DFT results

r²SCAN gives the L21 TmPd2Sn(110) surface a surface energy of 1.1 J/m².
r2SCAN+rVV10 gives the (001) surface of CdBr2Cl3 (space group P1) (remark: may be polar) a surface energy of 0.2 J/m².
r²SCAN predicts that the cubic Ni2AlO4(100) surface (space group #227) has a surface energy of 1.2 J/m².
r2SCAN+rVV10 predicts that the tetragonal Ta4Nb4Ru(332) surface (space group #139) has a surface energy of 3.1 J/m².
r²SCAN predicts that the tetragonal YRhAu2(100) surface (space group #119) (thickness t = 12.5 Å) has a surface energy of 1.4 J/m².
r2SCAN+rVV10 predicts that a (11-20) slab of rhombohedral Si2O3(CN2) (space group #155) (remark: may be polar) has a surface energy of 1.2 J/m².
r²SCAN gives the orthorhombic Ca3Ni2Ga3(010) surface (space group #63) (ISPIN = 1) a surface energy of 0.6 J/m².
rev-vdW-DF2 predicts that the B19 VPt(001) surface (space group #51) (thickness t = 4.7 Å) (remark: doubtful: it includes the strain energy of another functional's geometry) has a surface energy of 2.4 J/m².
r²SCAN predicts that the (110) surface of AgZn2InPo4 (space group I-42m) has a surface energy of 0.2 J/m².
r²SCAN gives the hexagonal TaCrGe(10-10) surface (space group #189) a surface energy of 2.2 J/m².
r²SCAN gives the α-TiPd(111) surface a surface energy of 1.7 J/m².
r²SCAN gives the (001) surface of Rh8ZnSi3 (space group Pm) a surface energy of 2.2 J/m².
r²SCAN predicts that the orthorhombic Ca3Cu2Zn3(010) surface (space group #63) has a surface energy of 0.6 J/m².
r²SCAN gives the monoclinic TlFe2S3(100) surface (space group #11) (terminated by S over Tl) a surface energy of 0.1 J/m².
r²SCAN gives the tetragonal TaIr(100) surface (space group #141) (thickness t = 9.7 Å) a surface energy of 3.2 J/m².
r²SCAN predicts that the tetragonal Mg2CoH5(101) surface (ISPIN = 1) has a surface energy of 0.6 J/m².
GGA-PBEsol gives a (001) slab of lisiguangite (CuPtBiS3) (thickness t = 6.2 Å) a surface energy of 0.4 J/m².
GGA-PBEsol predicts that the tetragonal Ta5Fe(101) surface (space group #123) (thickness t = 12.1 Å) has a surface energy of 2.9 J/m².
r²SCAN gives the orthorhombic BiSc6Te4(001) surface (space group #63) a surface energy of 0.6 J/m².
r2SCAN+D3(BJ) predicts that the trigonal BaGaGeH(11-20) surface (space group #156) (thickness t = 6.5 Å) has a surface energy of 0.9 J/m².
r2SCAN+rVV10 predicts that the tetragonal Zn2SnSiP4(121) surface (space group #82) has a surface energy of 1.1 J/m².
r²SCAN predicts that the (001) surface of Ni3Zn (space group I4/mmm) has a surface energy of 2.2 J/m².
r²SCAN predicts that the tetragonal PtBe12(310) surface (space group #139) has a surface energy of 1.7 J/m².
r²SCAN gives the monoclinic Li5ErO4(100) surface (space group #13) a surface energy of 0.6 J/m².